Computed values

La7Pt5 (space group C2/m)
functional: r2SCAN
total DOS at the Fermi energy calculated with SOC: 0.73 per eV per atom
atomization energy per atom with SOC: 5.44 eV/atom

tetragonal Ba3TiS5 (001) covered by cubic chromium nitride (100)
functional: r2SCAN+rVV10
work of separation per unit area: 0.67 J m-2
shortest nearest-neighbour distance across the interface: 2.37 Å
interface dipole barrier: 0.93 eV

Ti3RhN (space group Cmcm), (130) surface
functional: r2SCAN
surface energy γ: 2.11 J m-2

zincblende BN, on the r2SCAN structure
functional: RPA
bulk modulus: 392 GPa
measured: bulk modulus 382 GPa (zincblende, angle-dispersive XRD)

monoclinic Mg2GaSbN4 (space group Pc)
functional: r2SCAN
calculated minimum vertical gap between the valence and conduction bands: 2.14 eV

rhombohedral ErZnAsO (space group R-3m)
functional: PBEsol
mean atomic volume: 17.0 Å³/atom

orthorhombic Y2IrPdIn4 (space group Amm2)
functional: r2SCAN
interband part of Im ε(ω) at a photon energy of 0.5 eV: 48
interband part of Im ε(ω) at a photon energy of 0.75 eV: 34
interband part of Im ε(ω) at a photon energy of 1 eV: 31
interband part of Im ε(ω) at a photon energy of 1.25 eV: 21
interband part of Im ε(ω) at a photon energy of 1.5 eV: 21
interband part of Im ε(ω) at a photon energy of 2 eV: 18

Li2CdSnS4 (space group Pmn21), at 300 K
functional: r2SCAN
cubic force at classical thermal amplitudes (% of harmonic): 22
percentage contribution of four-phonon processes to the scattering of heat-carrying phonons: 12
tunnelling contribution as a percentage of thermal conductivity: 2

tetragonal Sc2RuAu (space group P4/mmm), (101)-oriented surface, Sc-terminated, with Au beneath
functional: r2SCAN
work function: 3.12 eV

rhombohedral TlBiS2 (space group R-3m)
functional: r2SCAN+rVV10
in-plane (ab) hole effective mass: 0.22 m_0
m_h* (∥ c): 0.33 m_0

Mg2Pd2Pt4B (space group I4/mmm)
functional: r2SCAN
palladium 4d occupation number per atom: 9.4
band center ε_4d − E_F of occupied Pd states: -2.80 eV
platinum 5d occupation number per atom: 9.1
band center ε_5d − E_F of occupied Pt states: -3.13 eV
boron 2p occupation number per atom: 2.5
band center ε_2p − E_F of occupied B states: -5.36 eV

high-pressure clinoenstatite (MgSiO3)
functional: r2SCAN
average linear thermal expansion coefficient at 300 K: 9.8 ppm/K
mean CLTE, 300 K to 1000 K: 11.6 ppm/K
mean linear CTE at 300 K (full QHA): 10.9 ppm/K
average Gruneisen parameter at 300 K: 1.15
thermal pressure coefficient γ_V at 300 K: 3.0 MPa/K
ZPE-induced relative change in equilibrium volume: 0.95 % of volume
measured: MgSiO3 (enstatite, Pbca): Grüneisen parameter 1.23 (300 K); MgSiO3 (phase not stated): linear thermal expansion coefficient 12 10⁻⁶/K

K3Rh3NpS8 (space group R-3m)
functional: r2SCAN
Np-site μ_spin magnitude (incl. SOC): 2.74 μB

MgSn2F6 (space group P21/c), holes
functional: HSE06 + SOC
maximum S²σ/τ at 300 K: 18 ×10¹⁰ W/(m K² s)
maximum S²σ/τ at 600 K: 23 ×10¹⁰ W/(m K² s)
maximum S²σ/τ at 900 K: 22 ×10¹⁰ W/(m K² s)

trigonal InGeSe3 (space group P-31m)
functional: r2SCAN + SOC
remark: The undoped crystal's own electrons and holes change the coefficient by 10 μV/K or more up to 10¹⁸ per cm³ at 900 K, and the second set's often at heavier doping and lower temperature too. Those values hang on the gap, and on giving electrons and holes the same relaxation time. r2SCAN usually makes a gap too narrow. HSE06 gives these bands a gap of 1.38 eV
intrinsic Seebeck coefficient along the a axis at 600 K: -735 μV K⁻¹
intrinsic Seebeck coefficient along the a axis at 900 K: -479 μV K⁻¹
intrinsic c-axis thermopower at 600 K: -260 μV K⁻¹
intrinsic c-axis thermopower at 900 K: -198 μV K⁻¹

orthorhombic Pd3PtAs2 (space group Cmc21)
functional: r2SCAN
palladium 4d occupation number per atom: 9.2
band center ε_4d − E_F of occupied Pd states: -3.10 eV
platinum 5d occupation number per atom: 8.8
band center ε_5d − E_F of occupied Pt states: -3.78 eV
arsenic 4s occupation number per atom: 1.7
band center ε_4s − E_F of occupied As states: -11.97 eV

orthorhombic CaSn2Se3 (space group Immm)
functional: r2SCAN+rVV10
closest Ca–Se contact distance: 2.96 Å
closest Sn–Se contact distance: 2.98 Å

monoclinic GdAt2Cl (space group C2/m)
functional: r2SCAN+rVV10
gadolinium 5d occupation number per atom: 1.7
gadolinium 4f occupation number per atom: 7.1
mean energy of the filled gadolinium 4f states measured from the valence band edge: -4.99 eV
astatine 6p occupation number per atom: 5.2
mean energy of the filled astatine 6p states measured from the valence band edge: -1.45 eV
chlorine 3p occupation number per atom: 5.4

orthorhombic CuVO4 (space group Imma)
functional: r2SCAN + SOC
remark: The undoped crystal's own electrons and holes change the coefficient by 10 μV/K or more up to 10¹⁹ per cm³ at 600 K and up to 10²⁰ at 900 K, and the second set's often at heavier doping and lower temperature too. Those values hang on the gap, and on giving electrons and holes the same relaxation time. r2SCAN usually makes a gap too narrow. HSE06 gives these bands a gap of 1.88 eV
intrinsic electrical conductivity in the a direction divided by the relaxation time at 300 K: 0.00069 ×10¹⁸ per Ω m s
intrinsic electrical conductivity in the a direction divided by the relaxation time at 600 K: 0.16 ×10¹⁸ per Ω m s
intrinsic electrical conductivity in the a direction divided by the relaxation time at 900 K: 1.2 ×10¹⁸ per Ω m s
undoped electrical conductivity over relaxation time along the b axis at 300 K: 0.0024 ×10¹⁸ per Ω m s
undoped electrical conductivity over relaxation time along the b axis at 600 K: 0.49 ×10¹⁸ per Ω m s
undoped electrical conductivity over relaxation time along the b axis at 900 K: 3.2 ×10¹⁸ per Ω m s

orthorhombic SrNi2Si2 (space group Fddd)
functional: r2SCAN
unscreened Drude plasma energy: 3.66 eV
unscreened plasma energy (minimum over polarisation directions): 3.50 eV
lowest plasmon energy ħω_pl: 14.83 eV
−Re(ε)/Im(ε) at a wavelength of 633 nm: 0.59
percentage of solar radiation absorbed by an opaque slab: 41 %
T_lum (film thickness 10 nm): 50 %

cubic MnFe2Al (space group Fm-3m), on the lattice of MnFe2Ga
functional: r2SCAN
lowest zone-center optical phonon frequency (negative if imaginary): 157.9 cm^-1

orthorhombic SrCaRhCu (space group Amm2)
functional: r2SCAN
N_4d(E_F) of Sr in states/(eV·Sr atom): 0.32
N_3d(E_F) of Ca in states/(eV·Ca atom): 0.20
N_4d(E_F) of Rh in states/(eV·Rh atom): 0.39
N_3d(E_F) of Cu in states/(eV·Cu atom): 0.094

rhombohedral Rh (space group R-3m), (0001)-oriented surface, 4.4 Å film
functional: r2SCAN+SOC
near-Fermi-level density of states (DOS, window half-width ≈ 0.2 eV): 1.691 states/eV per atom

monoclinic ordered Sr1.75Ca0.25As (space group C2/m)
functional: HSE06
largest normal-mode wavenumber at the simulation cell's Brillouin-zone center: 216.0 cm^-1
enthalpy of mixing ΔH_mix from the I4/mmm end members Sr2As and Ca2As: -11.45 meV atom⁻¹

AgGeF6 (space group P-1)
functional: r2SCAN and HSE06
frequency of the strongest IR mode: 535 cm^-1
intensity of the strongest IR band: 605 km/mol
summed IR intensity ΣI_IR: 2277 km/mol
frequency of the highest polar LO mode: 716 cm^-1

In0.1875Al0.125Ga0.6875As/In0.5Al0.5As0.3125P0.6875 heterostructure (substrate: GaAs(001))
functional: HSE06 + SOC
conduction band offset ΔE_c (positive if lower in In0.1875Al0.125Ga0.6875As): 0.275 eV
valence band offset ΔE_v (positive if lower in In0.5Al0.5As0.3125P0.6875): 0.541 eV
calculated band gap E_g of In0.1875Al0.125Ga0.6875As: 1.229 eV
calculated band gap E_g of In0.5Al0.5As0.3125P0.6875: 2.046 eV

film of tetragonal copper gallium diselenide (101) on tetragonal copper indium diselenide (101)
functional: r2SCAN+rVV10 with HSE06 band edges
valence band offset ΔE_v (positive if lower in CuInSe2): -0.0250 eV
conduction band offset ΔE_c (positive if lower in CuInSe2): 0.597 eV

hexagonal HfMn6Sn6 (space group P6/mmm), Ge in dilute solid solution
functional: r2SCAN
remark: it replaces Sn; with a chemical potential of 0.0 eV for the replaced atom
solution enthalpy referenced to the pure solute element: -0.28 eV

monoclinic V2Pd4Pt3 (space group C2/m)
functional: r2SCAN
bulk modulus: 208 GPa

CaLaPd10 (space group Pmmm)
functional: r2SCAN
reflectivity (450 nm): 54 %
reflectivity (550 nm): 60 %
reflectivity (633 nm): 62 %
reflectivity (650 nm): 61 %

tetragonal Rb3AgF7 (space group P4/mbm)
functional: r2SCAN
mean atomic volume: 18.0 Å³/atom

tetragonal TaCrC (space group P4/nmm)
functional: r2SCAN
maximum local moment m_max: 1.86 μB
magnetic polarization J: 0.00 T
absolute spin polarisation at the Fermi level: 0.00 %
ferromagnetic stabilization energy relative to the lowest competing magnetic order: -169 meV per magnetic atom